{"formula": "PdSbSe", "sg": "P213", "measured": "PdSbSe (phase not stated): superconducting temperature 1 K", "xc": "PBEsol + spin-orbit coupling", "electron phonon coupling lambda": 0.37, "three lowest branches share of lambda [%]": 14, "superconducting temperature [K]": 0.11, "superconducting temperature anisotropic [K]": 0.15, "superconducting temperature by McMillan's formula [K]": 0.13, "superconducting temperature by Allen and Dynes formula [K]": 0.13}
{"formula": "Zn0.52Ga0.24Al0.17Zr0.07Ox glass", "xc": "r2SCAN with HSE06's shift", "remark": "a learned potential made the glass", "refractive index at 633 nm": 1.899}
{"formula": "tetragonal Ni2 P2 Sm1", "sg": "I4/mmm, #139", "xc": "r²SCAN", "colour CIELAB (L*)": 73, "colour CIELAB (a*)": 1, "colour CIELAB (b*)": 2, "colour CIELAB (C*)": 2}
{"formula": "hexagonal Fr1 Np1 Te2", "sg": "P6_3/mmc, #194", "xc": "r2SCAN+rVV10", "site moments (Np) [μB]": 3.86, "site moments (Te) [μB]": -0.05}
{"formula": "monoclinic Ga1 Na1 O5 U1", "sg": "C2/c, #15", "xc": "HSE", "calculated band gap [eV]": 3.87}
{"formula": "trigonal Br6 Ca1 Cs1 U1", "sg": "P-31c, #163", "xc": "r2SCAN+U", "quadrupole coupling size (Ca) [MHz]": 0.110, "highest NQR line (Ca) [MHz]": 0.023, "field gradient Vzz (Br) [×10²¹ V/m²]": -6.79, "field gradient's asymmetry (Br)": 0.48, "quadrupole coupling size (Br) [MHz]": 50.7, "highest NQR line (Br) [MHz]": 26.3}
{"formula": "Ca8PtN4", "sg": "F-43m", "xc": "r²SCAN", "electrons outside the atoms per formula unit": 0.78}
{"formula": "tetragonal As2 Ni7 Sb2 V1", "sg": "I4/mmm, #139", "xc": "r2SCAN + spin-orbit coupling", "orbital moments (spins along c, V) [μB]": 0.000, "orbital moments (spins along a, V) [μB]": 0.002}
{"formula": "tetragonal As2 K1 Ni1 V1", "sg": "I-4m2, #119", "xc": "r2SCAN shifted to the HSE06 gap", "refractive index at 589 nm (across c)": 3.10, "refractive index at 589 nm (along c)": 2.58}
{"formula": "NiMoO3", "sg": "R-3", "case": "+1% biaxial strain in the (0001) plane", "xc": "PET-OMat-S (machine-learned potential)", "remark": "doubtful: it relaxed to a cell whose proportions differ from the given one's by over 8%", "energy relative to the unstrained cell [meV/atom]": 1.804, "mean in-plane stress, positive in tension [GPa]": 2.570}
{"formula": "hexagonal Pb1 S1", "sg": "P6_3mc, #186", "case": "at 300 K", "xc": "r2SCAN+rVV10", "median free path (heat carriers) [nm]": 4.4, "median speed (heat carriers) [km/s]": 1.5, "median lifetime (heat carriers) [ps]": 3.7}
{"formula": "AuS", "sg": "P21/c", "xc": "vdW-DF3-opt2", "formation energy [eV/atom]": -0.11}
{"formula": "tetragonal Au2 Ba1 P1", "sg": "I-4m2, #119", "xc": "r2SCAN+rVV10", "interband ε2 (3 eV)": 17, "interband ε2 (5 eV)": 6.3}
{"formula": "LaPtAl", "sg": "Pnma", "xc": "r²SCAN", "highest phonon frequency [cm-1]": 271, "mean phonon frequency [cm-1]": 140, "Debye temperature of the mean phonon frequency [K]": 269, "widest phonon gap [cm-1]": 79, "zero point energy [meV/atom]": 26.0, "isochoric specific heat at 298 K [J/(g K)]": 0.198}
{"formula": "PbSc2Te4", "sg": "Cmcm", "xc": "r2SCAN+rVV10", "energy above hull [meV/atom]": 39, "cohesive energy [eV/atom]": 4.21, "density [g/cm³]": 6.31, "formation energy with spin-orbit coupling [eV/atom]": -1.098}
{"formula": "monoclinic ZrO2", "case": "oxygen-site carbon paired with zirconium-site scandium", "xc": "HSE", "remark": "C_O–Sc_Zr(+3) has rearranged away from the named sites", "transition level above valence band (+5/+3) [eV]": 2.51, "transition level below conduction band (+5/+3) [eV]": 2.70, "transition level above valence band (+3/+1) [eV]": 3.19, "transition level below conduction band (+3/+1) [eV]": 2.02}